Within r2SCAN+U, Tl2Co(SO4)2·6H2O Tutton salt is found to have an energy above hull of 0.0 meV/atom, a density of 3.78 g/cm³ and a formation energy with spin-orbit coupling of -1.270 eV/atom.